Simulation summary

monoclinic Y2Cr4Al3C3 (C2/c, No. 15) by DFT-r2SCAN → mean atomic volume 13.8 Å³/atom
BaSrAu4Al2Sn2 (Imma) by SOGGA11 → mean atomic volume 24.3 Å³/atom